{"formula": "Hf2N2Se", "sg": "P63/mmc", "xc": "r²SCAN", "linear strain along a (%) per 1% increase in volume": 0.30, "percent c-axis strain at 1% volumetric strain": 0.39}
{"formula": "W3MoS8", "sg": "P-6m2", "xc": "r2SCAN+rVV10", "linear strain along a (%) per 1% increase in volume": 0.10, "percent c-axis strain at 1% volumetric strain": 0.80}
{"formula": "Al2 Ga1 N3", "sg": "Cm", "xc": "r²SCAN", "linear strain along a (%) per 1% increase in volume": 0.35, "Δb/b (%) per 1% ΔV/V": 0.33, "percent c-axis strain at 1% volumetric strain": 0.33}
{"formula": "ThPdIn", "sg": "P-62m", "xc": "r²SCAN", "linear strain along a (%) per 1% increase in volume": 0.43, "percent c-axis strain at 1% volumetric strain": 0.14}
{"formula": "zirconium triselenide", "sg": "P21/m", "xc": "r2SCAN+rVV10", "linear strain along a (%) per 1% increase in volume": 0.26, "Δb/b (%) per 1% ΔV/V": 0.15, "percent c-axis strain at 1% volumetric strain": 0.60}
{"formula": "strontium zinc niobate", "sg": "P-3m1", "xc": "r²SCAN", "linear strain along a (%) per 1% increase in volume": 0.34, "percent c-axis strain at 1% volumetric strain": 0.33}
{"formula": "Ba1 La2 O5 Pd1", "sg": "P4/mbm", "xc": "r²SCAN", "linear strain along a (%) per 1% increase in volume": 0.35, "percent c-axis strain at 1% volumetric strain": 0.30}